HSE06 hybrid DFT run on Cs2ZnRu(CN)6 in Fm-3m finished: electronic permittivity = 2.84, refractive index = 1.69, birefringence = 0.000, reflectance below the gap = 0.065, electronic polarisability = 27.1 Å³ per formula unit